Computed values

BrCuMgP (P4/mmm, no. 123) by PET-OMat-S (machine-learned potential) => cell volume V 74.97 Å³, number of atoms in the cell 4
RuPt2Ni2Al5 (P4mm) by GGA-PBEsol => cell volume V 130.6 Å³, number of atoms in the cell 10
InTe (Fm-3m) by WC => cell volume V 234.7 Å³, number of atoms in the cell 8
intermetallic CuPt₃ (P4/mmm, no. 123) by SCAN+rVV10 => cell volume V 55.46 Å³, number of formula units Z 1, volume per atom 13.86 Å³
HfO₆Si₂ (C2, no. 5) by GGA-PBE => cell volume V 285.8 Å³, number of formula units Z 2
hafnium cadmium gallium nitride Hf₄CdGaN₂ (P6̄m2, no. 187) by GGA-PBEsol => cell volume V (Z = 1) 125.9 Å³
intermetallic La₃In₂ (I4/mmm, no. 139) by r²SCAN (remark: doubtful: it relaxed to a cell whose proportions differ from the given one's by over 8%) => cell volume V (10 atoms) 319.9 Å³
RhNbO4 (Cmmm) by MS-PBEl => cell volume V 135.8 Å³, number of formula units Z 2
Dy(CN2)F (Cmcm) by r²SCAN+rVV10 => cell volume V 230.2 Å³, number of formula units Z 4
intermetallic SrCuAu₄Al₂ (R3̄m, no. 166) by r²SCAN => cell volume V (hexagonal axes) 465.4 Å³, number of formula units Z 3, volume per atom 19.39 Å³
sodium metathioborate (R3m, no. 160) by GGA-PBE => cell volume V (hexagonal axes, Z = 3) 217.0 Å³
MoSe₃SnTe (Pm, no. 6) by rev-vdW-DF2 => cell volume V (Z = 1) 148.3 Å³, volume per atom 24.72 Å³
intermetallic Ta₄Mo₅ (P3̄m1, no. 164) by AM05 => cell volume V (Z = 1) 145.4 Å³
GeO₄Sn (Pnc2, no. 30) by GGA-PBEsol => cell volume V 127.2 Å³, number of formula units Z 2
CaYPS (R3m) by MACE-MPA-0 (machine-learned potential) => cell volume V (hexagonal axes) 282.0 Å³, number of formula units Z 3, volume per atom 23.50 Å³
potassium manganese titanium sulfide KMnTiS₃ (P1̄, no. 2) by r²SCAN => cell volume V 517.4 Å³, number of atoms in the cell 24, volume per atom 21.56 Å³
bismuth orthovanadate (C2, no. 5) by HSE => cell volume V (12 atoms) 199.1 Å³
ClNa₄O₄Ta (C2/m, no. 12) by GGA-PBE => cell volume V (Z = 2) 304.8 Å³, volume per atom 15.24 Å³
Mg6RuIn2 (P-62m) by vdW-DF-cx => cell volume V 190.0 Å³, number of formula units Z 1, volume per atom 21.12 Å³
intermetallic VPd₅Cu₄ (Pmma, no. 51) by r²SCAN => cell volume V (Z = 2) 269.8 Å³
cobalt monoaluminide (R3̄m, no. 166) by GGA-PBEsol => cell volume V (hexagonal axes) 71.72 Å³, number of formula units Z 3, volume per atom 11.95 Å³
Cm₂AuP₂O (C2/m, no. 12) by r²SCAN => cell volume V (24 atoms) 469.2 Å³
lithium titanium tungsten oxide Li₂TiWO₆ (R3, no. 146) by r²SCAN => cell volume V (hexagonal axes, Z = 3) 299.7 Å³, volume per atom 9.990 Å³
copper silver bromide Cu₃AgBr₄ (P4̄3m, no. 215) by PET-OMat-S (machine-learned potential) => cell volume V 200.1 Å³, number of atoms in the cell 8